BeSiP2 (space group I-42d), (101) surface by r2SCAN → surface energy 1.29 J/m2
Co2Ni2Pt3 (space group C2/m) by r2SCAN → electronic DOS at the Fermi energy 0.84 per eV per atom
Rb3P6N11 (space group P4132) by r2SCAN → average electron effective mass 0.64 mₑ
Pt2MnAl (space group P4/mmm) by r2SCAN → magnitude of m<sub>s</sub>(Mn) with SOC 4.10 μB